First-principles data

compound, symmetry, system, theory, mean fractional linewidth ⟨Γ/ω⟩ at room temperature from the r2SCAN+U phonon Boltzmann equation [%], "proportion of κ_lat due to intermode phonon tunnelling at room temperature (Boltzmann transport, r²SCAN+U) [%]"
Ni6SiO8, Fm-3m, temperature: 300, Boltzmann equation in r2SCAN+U, 1.50, 2.00